AgLaOS (Cmme, No. 67) by r²SCAN => volume of the unit cell (Z = 4) 314.6 Å³
molybdenum bismuth fluoride MoBiF (P-6m2, No. 187) by rev-vdW-DF2 => volume of the unit cell 117.0 Å³, number of atoms in the cell 6